Computed values

Compound & Symmetry & Method & Remark & K/G & Compressional wave velocity [km/s] & S-wave velocity VS [km/s] & Mean sound speed [km/s] & Characteristic Debye temperature Θ [K] & Minimum phonon thermal conductivity [W/m·K] \\
\hline
K2Te3 & Pnma & r²SCAN+rVV10 & - & 1.80 & 2.74 & 1.55 & 1.72 & 154 & 0.29 \\
PbBrCl & Pnma & r²SCAN+rVV10 & - & 2.25 & 2.93 & 1.55 & 1.73 & 172 & 0.37 \\
Y2CoPdAl4 & Amm2 & r2SCAN meta-GGA & metallic, and in good metals electrons carry most of the heat & 1.86 & 5.66 & 3.17 & 3.53 & 397 & 0.96 \\
ZrIrCu & Cmcm & r2SCAN meta-GGA & metallic, and in good metals electrons carry most of the heat & 2.90 & 4.81 & 2.34 & 2.63 & 308 & 0.82 \\
Sr2Cu2FeAlO7 & Ima2 & r²SCAN+U & - & 2.23 & 6.14 & 3.26 & 3.64 & 469 & 1.3 \\
CuMnV4O12 & C2 & r²SCAN+U & - & 2.13 & 5.42 & 2.91 & 3.25 & 407 & 1.1 \\
C12H14CuN4O4 & Fdd2 & r²SCAN+rVV10 & - & 2.57 & 3.51 & 1.78 & 1.99 & 281 & 0.88 \\
TiVPt6 & P4/mmm & r2SCAN meta-GGA & metallic, and in good metals electrons carry most of the heat & 2.20 & 4.81 & 2.56 & 2.86 & 345 & 0.91 \\
SrIr2O6 & P-31m & r2SCAN meta-GGA & - & 2.57 & 4.63 & 2.34 & 2.63 & 324 & 0.89 \\
Y3GaTe6 & Cmc2_1 & r²SCAN+rVV10 & - & 2.05 & 3.63 & 1.97 & 2.20 & 206 & 0.42 \\
MgMnSn4 & I4/mcm & r2SCAN meta-GGA & metallic, and in good metals electrons carry most of the heat & 1.91 & 3.63 & 2.01 & 2.24 & 234 & 0.52 \\
W4Al11 & P-1 & r2SCAN meta-GGA & metallic, and in good metals electrons carry most of the heat & 1.73 & 5.87 & 3.35 & 3.73 & 443 & 1.1 \\
Eu3Pt7B2 & R-3m & r2SCAN meta-GGA & metallic, and in good metals electrons carry most of the heat & 2.26 & 4.04 & 2.13 & 2.38 & 276 & 0.70 \\
Sc3Cu2Zn & P-3m1 & r2SCAN meta-GGA & metallic, and in good metals electrons carry most of the heat & 1.93 & 5.45 & 3.01 & 3.36 & 385 & 0.95 \\
Mg2PdO4 & Imma & r2SCAN meta-GGA & - & 2.40 & 7.07 & 3.66 & 4.10 & 550 & 1.6 \\
NbCl5 & P21/c & r²SCAN+rVV10 & - & 1.62 & 2.81 & 1.63 & 1.81 & 182 & 0.38 \\
BaCuAs2O7 & P2_1/c & r2SCAN meta-GGA & - & 1.91 & 4.44 & 2.47 & 2.75 & 335 & 0.87 \\
YPd4GaAl2 & R-3m & r2SCAN meta-GGA & metallic, and in good metals electrons carry most of the heat & 2.43 & 4.89 & 2.52 & 2.82 & 328 & 0.84 \\
HfTaFe2 & Fm-3m & r2SCAN meta-GGA & metallic, and in good metals electrons carry most of the heat & 2.48 & 4.65 & 2.38 & 2.67 & 323 & 0.87 \\
Ag2BeSnS4 & I-42m & r2SCAN meta-GGA & - & 3.01 & 4.55 & 2.18 & 2.46 & 264 & 0.65 \\
In3S4 & R-3m & r²SCAN+rVV10 & metallic, and in good metals electrons carry most of the heat & 2.07 & 3.81 & 2.06 & 2.30 & 244 & 0.56 \\
C26H20N2O8 & P-1 & r²SCAN+rVV10 & - & 3.22 & 3.75 & 1.76 & 1.98 & 281 & 0.92 \\
Pd7Cu3 & C2/m & r2SCAN meta-GGA & metallic, and in good metals electrons carry most of the heat & 3.39 & 4.73 & 2.18 & 2.45 & 303 & 0.87 \\
CaY2Se3 & P-3m1 & r2SCAN meta-GGA & metallic, and in good metals electrons carry most of the heat & 1.98 & 4.78 & 2.63 & 2.93 & 300 & 0.66 \\
NiSc6Br10 & P-1 & r²SCAN+rVV10 & - & 1.42 & 3.69 & 2.22 & 2.46 & 247 & 0.52 \\
Ta2MoB2 & P4/mbm & r2SCAN meta-GGA & metallic, and in good metals electrons carry most of the heat & 1.35 & 6.66 & 4.06 & 4.49 & 582 & 1.6 \\
SrGaAs & Pnma & r²SCAN+rVV10 & metallic, and in good metals electrons carry most of the heat & 1.60 & 4.15 & 2.42 & 2.68 & 271 & 0.58 \\
FeRh3 & P6_3/mmc & r2SCAN meta-GGA & metallic, and in good metals electrons carry most of the heat & 2.30 & 5.85 & 3.07 & 3.43 & 429 & 1.2 \\
Sr2Zn3Ga4Al & P-4m2 & r2SCAN meta-GGA & metallic, and in good metals electrons carry most of the heat & 1.50 & 4.52 & 2.69 & 2.97 & 325 & 0.74 \\
AgMnOTe & P4/nmm & r2SCAN meta-GGA & metallic, and in good metals electrons carry most of the heat & 2.94 & 3.91 & 1.89 & 2.13 & 234 & 0.58 \\
Ba2Pd3ZnGe4 & P-4m2 & r2SCAN meta-GGA & metallic, and in good metals electrons carry most of the heat & 2.49 & 4.01 & 2.05 & 2.30 & 247 & 0.59 \\
SrCa2AsN & P4/mmm & r2SCAN meta-GGA & - & 1.20 & 5.89 & 3.70 & 4.08 & 427 & 0.92 \\